DFT results

| Formula | Symmetry | Case | Theory | Remark | Surface energy [J/m2] | measured |
|---|---|---|---|---|---|---|
| ScGe | Cmcm, No. 63 | (010) slab | r2SCAN+rVV10 | - | 1.26 | - |
| GaZn2AgS4 | I-42m, No. 121 | (001) slab, half a layer of Zn termination above 2 S | r2SCAN meta-GGA | - | 0.63 | - |
| Bi2MnMgS4Br2 | C2/m, No. 12 | (010) slab, 7.8 Å film | HSE06 hybrid DFT | not the ground state | 0.35 | - |
| Nb3FeSe6 | P6_322, No. 182 | (0001) slab | r2SCAN meta-GGA | - | 0.49 | - |
| NbGeH | P-6m2, No. 187 | (10-10) slab | r2SCAN meta-GGA | - | 1.86 | - |
| zinc-blende GaP | F-43m | (331) surface | r2SCAN+rVV10 | may be polar | 1.38 | GaP (F-43m): surface energy = 2 J/m² (single crystal, (111) face, indentation bend fracture) |
| Co2B | I4/mcm, No. 140 | (112) slab | r2SCAN meta-GGA | - | 2.77 | - |
| δ-NbH2 | - | (111) slab | r2SCAN meta-GGA | - | 1.19 | - |
| NiGeTeO6 | P-31c | (0001) surface | r2SCAN meta-GGA | may be polar | 1.83 | - |
| 3R-CaGe2 | R-3m, No. 166 | (0001) slab, half a layer of Ca termination above Ge | r2SCAN meta-GGA | - | 1.12 | - |
| (COS)(CO2)7 | P21 | (10-2) surface | r2SCAN+rVV10 | - | 0.13 | - |
| LiVMoO6 | Cm | (010) surface | r2SCAN meta-GGA | - | 0.54 | - |
| TiNiGe | R3m | (01-15) surface, no spin | r2SCAN meta-GGA | - | 2.17 | - |
| In2Au | P2_1/m, No. 11 | (100) slab, In termination above In and Au | r2SCAN meta-GGA | - | 0.50 | - |
| Mo3AlMgLiO12 | R-3, No. 148 | (01-12) slab | r2SCAN meta-GGA | may be polar | 0.94 | - |
| BeS3 | I-43m, No. 217 | (110) slab | r2SCAN meta-GGA | - | 0.36 | - |
| PdRb2Br4Cl2 | I4/mmm, No. 139 | (101) slab, 11.8 Å film | PET-OMAD-S (machine-learned potential) | - | 0.06 | - |
| LuAuS2 | P63/mmc | (11-20) surface | r2SCAN meta-GGA | - | 0.64 | - |
| Ba2Sb2O7 | Imma, No. 74 | (110) slab | r2SCAN+rVV10 | may be polar | 1.28 | - |
| BiPO4 | Cmcm, No. 63 | (021) slab | r2SCAN meta-GGA | may be polar | 0.98 | - |
| Sr3Ni2Al9 | Immm | (031) surface, no spin | r2SCAN+rVV10 | perhaps lowered by a distortion | 1.00 | - |
| Ni3Pd5Ag | I4mm | (109) surface | DFT (PBEsol) | - | 1.72 | - |
| GeSi2Se6 | Ibam, No. 72 | (210) slab | r2SCAN+rVV10 | - | 0.13 | - |
| PaN | Fm-3m, No. 225 | (110) slab, PaN termination above PaN | r2SCAN meta-GGA | - | 2.38 | - |